Simulation summary

* Pt2Pd5 (C2/m), +2% biaxial strain in the (001) plane: r2SCAN-L density of states within about 0.2 eV of the Fermi energy 1.970 states/eV per atom
* orthorhombic Hf₂Ti₂In (Pmmm, No. 47), (001) plane strained biaxially by +2%, remaining dimensions unchanged: GGA-PBEsol density of states within about 0.2 eV of the Fermi energy 1.116 states/eV per atom, avg. in-plane stress (+ = tension) 4.530 GPa
* trigonal Co₂Ga₂Ge (101̄0) surface (P3̄m1, No. 164), 3.4 Å thin film: r2SCAN meta-GGA density of states within about 0.2 eV of the Fermi energy 0.763 states/eV per atom
* tetragonal SrCa₂Al (110) surface (P4/mmm, No. 123), 10.7 Å thin film: DFT-LDA density of states within about 0.2 eV of the Fermi energy 0.951 states/eV per atom
* monoclinic NbTiSiGe₃ (C2, No. 5): HSE06 hybrid DFT density of states within about 0.2 eV of the Fermi energy 0.250 states/eV per atom
* L12 PtCu₃, (110)-plane biaxial strain: +2%: rSCAN density of states within about 0.2 eV of the Fermi energy 0.394 states/eV per atom
* Ca2RuIrGaSi (Pmm2), +6.75% shear strain between [010] and [100]: WC density of states within about 0.2 eV of the Fermi energy 0.312 states/eV per atom
* rhombohedral Sr₂CuZn (R3m, No. 160): HSE06+D3(BJ) density of states within about 0.2 eV of the Fermi energy 0.528 states/eV per atom, mean carrier speed at the Fermi energy 5.783 10⁵ m/s
* CV2 (P-3m1), +1% uniaxial strain along [0001]: SCAN density of states within about 0.2 eV of the Fermi energy 0.423 states/eV per atom, mean carrier speed at the Fermi energy 2.261 10⁵ m/s, ΔE vs. the undeformed cell 1.082 meV/atom, σ (uniaxial, tension positive) 4.536 GPa
* Y2ScRh3 (Cmmm): GGA-PBEsol (remark: doubtful) density of states within about 0.2 eV of the Fermi energy 0.404 states/eV per atom
* D019 Ni₃In (101̄0) surface, 9.1 Å thin film: r2SCAN meta-GGA density of states within about 0.2 eV of the Fermi energy 0.847 states/eV per atom, near-EF spin polarization -38.20 %, maximum atom-resolved spin moment 0.588 Bohr magnetons
* tetragonal Co₂Pt₃Ni₂ (I4mm, No. 107): HISS density of states within about 0.2 eV of the Fermi energy 0.377 states/eV per atom, near-EF spin polarization -36.84 %, maximum atom-resolved spin moment 2.421 Bohr magnetons
* PbSn2ZnTe4 (P4mm), at 8 GPa: r2SCAN meta-GGA density of states within about 0.2 eV of the Fermi energy 0.201 states/eV per atom
* cubic Sc₂RuCo (Fm3̄m, No. 225): r2SCAN meta-GGA density of states within about 0.2 eV of the Fermi energy 0.514 states/eV per atom, mean carrier speed at the Fermi energy 6.222 10⁵ m/s, intraband plasma frequency ωp (isotropic average) 5.996 eV, orientation-averaged ρλ product 8.971 10⁻¹⁶ Ω m²
* rock-salt hafnium(IV) carbide (Fm3̄m, No. 225): r2SCAN meta-GGA density of states within about 0.2 eV of the Fermi energy 0.120 states/eV per atom, intraband plasma frequency ωp (isotropic average) 3.670 eV, orientation-averaged ρλ product 27.97 10⁻¹⁶ Ω m²
* tetragonal Sc₂N (001) surface (I4₁/amd, No. 141), 4.7 Å thin film: DFT-LDA density of states within about 0.2 eV of the Fermi energy 1.027 states/eV per atom
* FeTe (P63/mmc): GGA-PBEsol density of states within about 0.2 eV of the Fermi energy 0.847 states/eV per atom, mean carrier speed at the Fermi energy 3.340 10⁵ m/s, near-EF spin polarization -8.66 %, maximum atom-resolved spin moment 1.543 Bohr magnetons; vs measured: FeTe (P4/nmm): ordered moment = 2 μB (for Fe, approximate, slightly off-stoichiometric)
* orthorhombic MgZrTa (Cmme, No. 67): DFT-LDA density of states within about 0.2 eV of the Fermi energy 1.002 states/eV per atom
* Ti3NbCu2 (P4/mmm): HSE06 hybrid DFT (remark: doubtful: the average over energy may be far from the value at the Fermi level itself, and can even change the other way) density of states within about 0.2 eV of the Fermi energy 0.783 states/eV per atom
* cubic Ni₂AuAg (Fm3̄m, No. 225), with the lattice vectors of Ni₂AuSn: r2SCAN+SOC density of states within about 0.2 eV of the Fermi energy 1.142 states/eV per atom, maximum atom-resolved spin moment 0.444 Bohr magnetons, largest absolute orbital contribution to an atom's magnetic moment 0.064 Bohr magnetons
* orthorhombic Ti₂NbMo₃ (Amm2, No. 38): DFT-LDA density of states within about 0.2 eV of the Fermi energy 0.918 states/eV per atom
* Nb6MoRu (I4/mmm): DFT-LDA density of states within about 0.2 eV of the Fermi energy 0.649 states/eV per atom
* trigonal ZnAsP (P3m1, No. 156): r2SCAN meta-GGA density of states within about 0.2 eV of the Fermi energy 0.307 states/eV per atom, mean carrier speed at the Fermi energy 9.080 10⁵ m/s
* InVO2 (R-3m), +1.5% shear strain between [0001] and [1-100]: optB88-vdW+U density of states within about 0.2 eV of the Fermi energy 0.095 states/eV per atom, near-EF spin polarization -1.12 %, maximum atom-resolved spin moment 1.881 Bohr magnetons